* (1 1 1)-oriented Lu2CdSe4 surface (No. 62): r²SCAN+rVV10 E_surf 0.76 J/m^2
* Ag4SbSe4 (No. 12): r²SCAN+rVV10 optical dielectric constant (real part, 633 nm) 12, optical dielectric constant (imaginary part, 633 nm) 9.3
* CsRe3S4Br2 (P21/c): r²SCAN+rVV10 dNN(Re–S) 2.39 angstrom, dNN(Re–Br) 2.54 angstrom, dNN(Cs–S) 3.52 angstrom
* Na2CaPuCl8 (P2/m): hybrid DFT (HSE06) theoretical band gap 1.99 eV